First-principles data

PBEsol+SOC run on triuranium octoxide [Cmmm], relaxed from Cmmm (remark: doubtful) finished: electronic DOS in a window of about ±0.4 eV centered on the Fermi energy = 0.945 states/eV per atom, highest spin magnetic moment among all atomic sites = 0.404 μ_B, largest orbital moment magnitude on any atom = 0.572 μ_B
PBEsol run on MnRuPtGa [R3m] finished: electronic DOS in a window of about ±0.4 eV centered on the Fermi energy = 0.603 states/eV per atom, highest spin magnetic moment among all atomic sites = 3.495 μ_B